Computed values

Task: estimate the DFT-r2SCAN result for Ag3TeSe4 (Cmmm).
Answer: unit cell volume 352.7 Å³ and number of formula units Z 2

Q: What does DFT-PBEsol give for Sn4As3 (R-3m)?
A: The unit cell volume (hexagonal axes, Z = 3) is 517.3 Å³ and the volume per atom is 24.63 Å³.